## CGa₁₃N (R3m)
HSE results
conventional cell volume (hexagonal axes, 45 atoms): 874.0 Å³
volume per atom: 19.42 Å³

## Ga2Se3 (P3m1)
r2SCAN+rVV10 results
volume of the conventional unit cell: 117.2 Å³
number of atoms in the cell: 5
volume per atom: 23.44 Å³

## Be₄Ni₅Pt (P4/nmm)
GGA-PBE results
unit cell volume (Z = 2): 196.6 Å³

## orthorhombic chromium monoarsenide
BLYP results
unit-cell volume (8 atoms): 138.6 Å³

## Cr₄H₁₀Mn₅Tc (P4/m)
r²SCAN results
unit cell volume: 156.0 Å³
number of formula units Z: 1
volume per atom: 7.800 Å³

## LaIrSe3 (Pnma)
r2SCAN+rVV10 results
conventional cell volume: 441.6 Å³
number of formula units Z: 4

## Au₂CdS₄Sn (I4̄2m)
GGA-PBEsol results
unit cell volume: 377.1 Å³
number of atoms in the cell: 16

## NiCuAl (Imma)
EAM (force field) results
conventional cell volume (12 atoms): 165.2 Å³
volume per atom: 13.77 Å³

## BeCu₂GeTe₄ (I4̄2m)
HSE06+D3 results
unit cell volume (Z = 2): 390.7 Å³
volume per atom: 24.42 Å³

## AgAs₂LiTe₄ (P2₁/m)
r2SCAN+rVV10 results
unit cell volume: 463.0 Å³
number of formula units Z: 2

## O₈Ti₃Zr (P2/m)
LDA results
cell volume (12 atoms): 128.3 Å³

## Au₂TcTl₅ (P1̄)
r²SCAN results
cell volume V: 2089 Å³
number of atoms in the cell: 80
volume per atom: 26.11 Å³